DFT-HSE06 run on double perovskite Sr₂CuTeO₆ finished: calculated band gap = 3.11 eV
DFT-HSE06 run on Cu₂HgS (I4̄2d) finished: calculated band gap = 1.39 eV